## Rh₂Te₂IBr (#8)
r2SCAN+rVV10 results
entropy of lattice vibrations at 50 K: 31.2 J/(mol K)
entropy of lattice vibrations at 100 K: 88.2 J/(mol K)
entropy of lattice vibrations at 200 K: 174.0 J/(mol K)
entropy of lattice vibrations at 298 K: 229.8 J/(mol K)
entropy of lattice vibrations at 600 K: 332.4 J/(mol K)
entropy of lattice vibrations at 1000 K: 408.0 J/(mol K)

## RuY₃O₆ (#148)
r²SCAN results
entropy of lattice vibrations at 50 K: 8 J/(mol K)
entropy of lattice vibrations at 100 K: 41 J/(mol K)
entropy of lattice vibrations at 200 K: 123 J/(mol K)
entropy of lattice vibrations at 298 K: 195 J/(mol K)
entropy of lattice vibrations at 600 K: 349 J/(mol K)
entropy of lattice vibrations at 1000 K: 471 J/(mol K)

## RhMg₂ (#139)
r²SCAN results
entropy of lattice vibrations at 50 K: 6.6 J/(mol K)
entropy of lattice vibrations at 100 K: 24.0 J/(mol K)
entropy of lattice vibrations at 200 K: 59.1 J/(mol K)
entropy of lattice vibrations at 298 K: 84.9 J/(mol K)
entropy of lattice vibrations at 600 K: 134.7 J/(mol K)
entropy of lattice vibrations at 1000 K: 172.2 J/(mol K)

## TiAl₂Sr₃O₉ (#164)
r²SCAN results
entropy of lattice vibrations at 50 K: 14 J/(mol K)
entropy of lattice vibrations at 100 K: 64 J/(mol K)
entropy of lattice vibrations at 200 K: 190 J/(mol K)
entropy of lattice vibrations at 298 K: 298 J/(mol K)
entropy of lattice vibrations at 600 K: 530 J/(mol K)
entropy of lattice vibrations at 1000 K: 712 J/(mol K)

## diaspore (aluminium oxide hydroxide) (AlO(OH))
r²SCAN results
entropy of lattice vibrations at 50 K: 0.4 J/(mol K)
entropy of lattice vibrations at 100 K: 3.2 J/(mol K)
entropy of lattice vibrations at 200 K: 17.6 J/(mol K)
entropy of lattice vibrations at 298 K: 34.8 J/(mol K)
entropy of lattice vibrations at 600 K: 80.4 J/(mol K)
entropy of lattice vibrations at 1000 K: 122.4 J/(mol K)
experiment: standard entropy 34.5 J/(mol K) (diaspore, 298 K)

## Ca4Ti3O10 (Pbca)
r²SCAN results
entropy of lattice vibrations at 50 K: 14 J/(mol K)
entropy of lattice vibrations at 100 K: 66 J/(mol K)
entropy of lattice vibrations at 200 K: 204 J/(mol K)
entropy of lattice vibrations at 298 K: 325 J/(mol K)
entropy of lattice vibrations at 600 K: 583 J/(mol K)
entropy of lattice vibrations at 1000 K: 790 J/(mol K)
experiment: standard entropy 328.6 J/(mol K) (298 K)

## InCu₂BiSe₄ (#121)
r2SCAN+rVV10 results
entropy of lattice vibrations at 50 K: 74.4 J/(mol K)
entropy of lattice vibrations at 100 K: 159.2 J/(mol K)
entropy of lattice vibrations at 200 K: 276.8 J/(mol K)
entropy of lattice vibrations at 298 K: 352.0 J/(mol K)
entropy of lattice vibrations at 600 K: 488.8 J/(mol K)
entropy of lattice vibrations at 1000 K: 590.4 J/(mol K)

## InCuSeS (#9)
r²SCAN results
entropy of lattice vibrations at 50 K: 21.6 J/(mol K)
entropy of lattice vibrations at 100 K: 56.0 J/(mol K)
entropy of lattice vibrations at 200 K: 109.6 J/(mol K)
entropy of lattice vibrations at 298 K: 145.6 J/(mol K)
entropy of lattice vibrations at 600 K: 212.8 J/(mol K)
entropy of lattice vibrations at 1000 K: 263.6 J/(mol K)

## zinc orthosilicate-I (Zn2SiO4)
r²SCAN results
entropy of lattice vibrations at 50 K: 9.1 J/(mol K)
entropy of lattice vibrations at 100 K: 34.3 J/(mol K)
entropy of lattice vibrations at 200 K: 86.1 J/(mol K)
entropy of lattice vibrations at 298 K: 129.5 J/(mol K)
entropy of lattice vibrations at 600 K: 228.2 J/(mol K)
entropy of lattice vibrations at 1000 K: 311.5 J/(mol K)
experiment: standard entropy 131.4 J/(mol K) (willemite, 298.15 K, calorimetry)

## TlNa₅F₈ (#82)
r²SCAN results
entropy of lattice vibrations at 50 K: 31 J/(mol K)
entropy of lattice vibrations at 100 K: 108 J/(mol K)
entropy of lattice vibrations at 200 K: 266 J/(mol K)
entropy of lattice vibrations at 298 K: 385 J/(mol K)
entropy of lattice vibrations at 600 K: 615 J/(mol K)
entropy of lattice vibrations at 1000 K: 791 J/(mol K)

## MnBiSe₂I (#12)
r2SCAN+rVV10 results
entropy of lattice vibrations at 50 K: 42.0 J/(mol K)
entropy of lattice vibrations at 100 K: 99.0 J/(mol K)
entropy of lattice vibrations at 200 K: 175.5 J/(mol K)
entropy of lattice vibrations at 298 K: 223.0 J/(mol K)
entropy of lattice vibrations at 600 K: 309.0 J/(mol K)
entropy of lattice vibrations at 1000 K: 372.5 J/(mol K)

## AgSnO₅As (#15)
r²SCAN results
entropy of lattice vibrations at 50 K: 20.0 J/(mol K)
entropy of lattice vibrations at 100 K: 57.6 J/(mol K)
entropy of lattice vibrations at 200 K: 127.2 J/(mol K)
entropy of lattice vibrations at 298 K: 182.4 J/(mol K)
entropy of lattice vibrations at 600 K: 300.8 J/(mol K)
entropy of lattice vibrations at 1000 K: 396.8 J/(mol K)

## KNaNdTaO5 (P4/nmm)
r²SCAN results
entropy of lattice vibrations at 50 K: 20.7 J/(mol K)
entropy of lattice vibrations at 100 K: 65.7 J/(mol K)
entropy of lattice vibrations at 200 K: 151.2 J/(mol K)
entropy of lattice vibrations at 298 K: 217.8 J/(mol K)
entropy of lattice vibrations at 600 K: 356.4 J/(mol K)
entropy of lattice vibrations at 1000 K: 467.1 J/(mol K)

## LaCaSrSbO₆ (#7)
r²SCAN results
entropy of lattice vibrations at 50 K: 16 J/(mol K)
entropy of lattice vibrations at 100 K: 58 J/(mol K)
entropy of lattice vibrations at 200 K: 147 J/(mol K)
entropy of lattice vibrations at 298 K: 220 J/(mol K)
entropy of lattice vibrations at 600 K: 374 J/(mol K)
entropy of lattice vibrations at 1000 K: 497 J/(mol K)

## MgCoSnO4 (Imma)
r2SCAN+U results
entropy of lattice vibrations at 50 K: 5.6 J/(mol K)
entropy of lattice vibrations at 100 K: 24.5 J/(mol K)
entropy of lattice vibrations at 200 K: 74.9 J/(mol K)
entropy of lattice vibrations at 298 K: 122.5 J/(mol K)
entropy of lattice vibrations at 600 K: 227.5 J/(mol K)
entropy of lattice vibrations at 1000 K: 312.2 J/(mol K)

## WGd₃O₆Cl₃ (#176)
r²SCAN results
entropy of lattice vibrations at 50 K: 29 J/(mol K)
entropy of lattice vibrations at 100 K: 98 J/(mol K)
entropy of lattice vibrations at 200 K: 225 J/(mol K)
entropy of lattice vibrations at 298 K: 322 J/(mol K)
entropy of lattice vibrations at 600 K: 525 J/(mol K)
entropy of lattice vibrations at 1000 K: 684 J/(mol K)